First-principles data

MgZn7Se8 in F-43m, electrons
functional: HSE06 + spin-orbit coupling
maximum PF/τ at 300 K: 1.5 ×10¹⁰ W/(m K² s)
maximum PF/τ at 600 K: 4.2 ×10¹⁰ W/(m K² s)
maximum PF/τ at 900 K: 7.4 ×10¹⁰ W/(m K² s)